First-principles data

## H-LaBO3
DFT-r2SCAN results
net magnetic moment μ: 0.00 μ_B/atom